First-principles data

With rev-vdW-DF2, we obtain for graphite (C) (space group P6$_3$/mmc, #194) (external pressure of 8 GPa) a cell parameter a of 2.450 angstrom, a c of 5.931 angstrom, a crystal density of 2.587 g/cm3, an avg. NN distance r$_{NN}$ of 1.415 angstrom, a shortest bond length from C to its first coordination sphere of 1.415 angstrom and a d$_{max}$ from C to its first coordination shell of 1.415 angstrom. In experiments on C (2H graphite, P63/mmc) at ambient pressure, a = 2.46, c = 6.708 Å. In experiments on C (hexagonal diamond (lonsdaleite, 2H), P63/mmc) at ambient pressure, the density is 3.52 g/cm³ (theoretical density from lattice constants). Calculations on HfSi$_2$PoO$_8$ (space group C2/m, #12) with DFT (r2SCAN) yield a net spin moment of 0.00 μ_B/atom.